Computed values

Formula & Symmetry & Case & Method & Remark & Result \\
\hline
BaPbIn2Br6 & R3, No. 146 & - & r²SCAN shifted to the HSE06 gap + spin-orbit coupling & - & long-wavelength refractive index 2.18; electronic part of the relative permittivity (εel) 4.76; real refractive index (589 nm) 2.34; optical birefringence (λ → ∞) 0.011; birefringence value (Δn) at λ = 589 nm 0.061; threshold energy for direct absorption of 1 per micrometer 2.60 eV \\
TlSr2ScBr8 & P2/m, No. 10 & - & r²SCAN+rVV10 & - & zz component of the Tl electric-field-gradient tensor in its principal axis system 10.9 ×10²¹ V/m²; Tl-site field-gradient asymmetry parameter 0.95; zz component of the Sr electric-field-gradient tensor in its principal axis system 2.22 ×10²¹ V/m²; Sr-site field-gradient asymmetry parameter 0.89; magnitude of CQ(Sr) 16.4 MHz; highest-frequency Sr NQR line 2.54 MHz \\
Zr5Sn3O & P6_3/mcm, No. 193 & Sn/Zr site exchange, charge: 0 & r2SCAN & - & ΔE for site exchange of a nearby atom pair 4.04 eV \\
Y6P3TeSe2 & C2/m & - & r2SCAN & - & Fermi-level DOS projected onto Y 4d orbitals (per eV per Y atom) 0.58; Fermi-level DOS projected onto P 3p orbitals (per eV per P atom) 0.064; Fermi-level DOS projected onto Te 5s orbitals (per eV per Te atom) 0.003; Fermi-level DOS projected onto Te 5p orbitals (per eV per Te atom) 0.086; Fermi-level DOS projected onto Se 4p orbitals (per eV per Se atom) 0.077 \\
PdCu8 & I4/mmm, No. 139 & +2.4% uniaxial strain parallel to [001] & HSE06 & doubtful: the k-mesh, or the interpolation on it, may be too coarse & D(E) averaged from about 0.2 eV below to about 0.2 eV above EF 0.208 states/eV per atom \\
Ag2VO2(AsO4) & P-1, No. 2 & point defect Mo_V & r²SCAN with HSE06 band edges & further charges may be stable & E(+/0) - E_VBM 1.97 eV; E_CBM - E(+/0) 0.94 eV \\
Y3Mg2RhIr2In & Amm2 & - & r2SCAN & - & yttrium 4d occupation number per atom 2.1; Y 4d-band center vs. EF (occupied states) -2.51 eV; rhodium 4d occupation number per atom 8.7; Rh 4d-band center vs. EF (occupied states) -2.30 eV; iridium 5d occupation number per atom 8.3; Ir 5d-band center vs. EF (occupied states) -2.39 eV \\
Na4HgAs2 & R-3m, No. 166 & - & r²SCAN+rVV10 & - & average on-site force constant of Na 31 N/m; average on-site force constant of Hg 107 N/m; average on-site force constant of As 93 N/m \\
SrLu2Se4 & Pnma, No. 62 & - & r²SCAN+rVV10 & - & average Sr Bader charge 1.53 e; average Lu Bader charge 1.93 e; average Se Bader charge -1.34 e \\
TiAu4 & I4/m, No. 87 & - & r2SCAN & - & volume 17.0 A^3/atom \\
In2PAs & R3m & - & PBEsol & - & volume 26.8 A^3/atom \\
BaSr3Pt2 & C2/m, No. 12 & - & r²SCAN+rVV10 & - & volume 39.4 A^3/atom \\